[r²SCAN+rVV10] Fm-3m BaF2(111) on Fm-3m TaC(100) (remark: this method missed its lab check): electronic permittivity of the film along the normal = 2.30
[r²SCAN+rVV10] SrHfO3(010) grown on Pd(100) (remark: this method missed its lab check): electronic permittivity of the film along the normal = 4.09